DFT results

LiMg2Ga in Fm-3m was studied in PET-OMAD-S (machine-learned potential), where its cell volume V (Z = 4) equals 288.3 Å³.
bismuth telluride in P-3m1 was studied in r2SCAN+rVV10, where its unit cell volume equals 178.2 Å³ and its number of formula units Z equals 1.
Within r2SCAN0, Ag8GeS6 in Pna21 is found to have a conventional cell volume (Z = 4) of 1216 Å³.
NaAlI4 in I-4 was studied in vdW-DF-cx, where its volume of the unit cell equals 513.3 Å³ and its number of formula units Z equals 2.
Within SevenNet-l3i5 (machine-learned potential), Sb4S3Te3 in Cm is found to have a unit-cell volume of 632.7 Å³, a number of atoms in the cell of 20 and a volume per atom of 31.64 Å³.
Within r2SCAN+rVV10, C22H24O16Sm2 in P-1 is found to have a conventional cell volume of 622.1 Å³ and a number of atoms in the cell of 64.
TaSb in P213 was studied in PET-OMat-S (machine-learned potential), where its conventional cell volume equals 161.6 Å³ and its number of formula units Z equals 4.
Within r²SCAN, InGa5AlAs7 in R3m is found to have a unit cell volume (hexagonal axes) of 989.4 Å³ and a number of atoms in the cell of 42.